First-principles data

[r2SCAN+rVV10] MgAs2 (C2/m): net spin moment = 0.00 Bohr magnetons per atom
[HSE06 with spin–orbit coupling] Sr3Ga2N4 (C2/c), electrons: (S²σ/τ)_max at T = 300 K = 2.0 ×10¹⁰ W/(m K² s), (S²σ/τ)_max at T = 600 K = 5.6 ×10¹⁰ W/(m K² s), (S²σ/τ)_max at T = 900 K = 13 ×10¹⁰ W/(m K² s)
[HISS] Hf4Al (I4/m): lowest optical-branch frequency at the BZ center (negative for an imaginary mode) = 66.46 cm-1
[MACE-MPA-0 (machine-learned potential)] Ca4Co3Ir3Pb2 (R-3m), 1 + 1 superlattice: bulk modulus B = 91 GPa
[r²SCAN] GaIr2Li6 (R-3m): N(E_F) = 0.33 per eV per atom
[r²SCAN] V4Bi6CaO20 (P-1), self-localized electron: trapping energy E_trap = 0.64 eV, energy level below the conduction band minimum = 1.53 eV, structural distortion energy ΔE_dist = 0.89 eV, hopping activation energy E_a = 0.28 eV
[r²SCAN] Al2Ga9Mg3 (Immm): interband part of Im ε(ω) at a photon energy of 3 eV = 14, interband part of Im ε(ω) at a photon energy of 5 eV = 2.5
[r²SCAN] TmV6Sn6 (P6/mmm): volume-specific absorption cross-section σ_abs/V of a small sphere in H₂O (400–700 nm) = 14 μm²/μm³, volume-specific absorption cross-section σ_abs/V of a small sphere in H₂O (700–1350 nm) = 5.6 μm²/μm³